First-principles data

Task: estimate the r2SCAN+rVV10 result for a-Al-Hf-La-O (cation ratio Al:Hf:La = 65:19:16) (remark: a learned potential made the glass).
Answer: vibrational entropy S<sub>vib</sub> at 300 K 2.02 k_B per atom and vibrational zero-point energy 79.6 meV/atom

Q: What does r2SCAN+rVV10 give for amorphous tin-selenium (8 at.% Sn and 92 at.% Se) (remark: a learned potential made the glass)?
A: The vibrational entropy S<sub>vib</sub> at 300 K is 5.38 k_B per atom and the vibrational zero-point energy is 23.9 meV/atom.

Q: What does r2SCAN+rVV10 give for amorphous As28In12Se60 (remark: a learned potential made the glass)?
A: The vibrational entropy S<sub>vib</sub> at 300 K is 5.05 k_B per atom and the vibrational zero-point energy is 25.1 meV/atom.

Task: estimate the r2SCAN+rVV10 result for a-Y<sub>16.4</sub>Hf<sub>16</sub>La<sub>9.7</sub>O<sub>31.9</sub>N<sub>26.1</sub> (remark: a learned potential made the glass).
Answer: vibrational entropy S<sub>vib</sub> at 300 K 2.79 k_B per atom and vibrational zero-point energy 59.1 meV/atom

Task: estimate the r2SCAN+rVV10 result for a-Si<sub>0.595</sub>N<sub>0.405</sub>:H (16 at.% H, density 2.310 g/cm³) (remark: a learned potential made the glass).
Answer: vibrational entropy S<sub>vib</sub> at 300 K 1.47 k_B per atom and vibrational zero-point energy 116 meV/atom

Q: What does r2SCAN+rVV10 give for amorphous germanium-antimony-selenium-sulfur (5 at.% Ge, 34 at.% Sb, 56 at.% Se and 5 at.% S) (remark: a learned potential made the glass)?
A: The vibrational entropy S<sub>vib</sub> at 300 K is 5.26 k_B per atom and the vibrational zero-point energy is 23.7 meV/atom.

Task: estimate the r2SCAN+rVV10 result for amorphous antimony-tellurium (12 at.% Sb and 88 at.% Te) (remark: a learned potential made the glass).
Answer: vibrational entropy S<sub>vib</sub> at 300 K 6.23 k_B per atom and vibrational zero-point energy 15.9 meV/atom

Task: estimate the r2SCAN+rVV10 result for amorphous Sr-doped SiO<sub>2</sub> (8 cation % Sr) (remark: a learned potential made the glass).
Answer: vibrational entropy S<sub>vib</sub> at 300 K 1.79 k_B per atom and vibrational zero-point energy 102 meV/atom

Task: estimate the r2SCAN+rVV10 result for amorphous Al50Ta50 oxide (remark: a learned potential made the glass).
Answer: vibrational entropy S<sub>vib</sub> at 300 K 2.08 k_B per atom and vibrational zero-point energy 80.4 meV/atom

Q: What does r2SCAN+rVV10 give for amorphous Sc-doped ZrO<sub>2</sub> (18 cation % Sc) (remark: a learned potential made the glass)?
A: The vibrational entropy S<sub>vib</sub> at 300 K is 2.23 k_B per atom and the vibrational zero-point energy is 68.2 meV/atom.

Task: estimate the r2SCAN+rVV10 result for a-(Zr<sub>0.89</sub>Ti<sub>0.11</sub>)O<sub>2</sub> (remark: a learned potential made the glass).
Answer: vibrational entropy S<sub>vib</sub> at 300 K 2.21 k_B per atom and vibrational zero-point energy 69.1 meV/atom

Q: What does r2SCAN+rVV10 give for amorphous arsenic-selenium (35 at.% As and 65 at.% Se) (remark: a learned potential made the glass)?
A: The vibrational entropy S<sub>vib</sub> at 300 K is 5.08 k_B per atom and the vibrational zero-point energy is 25.8 meV/atom.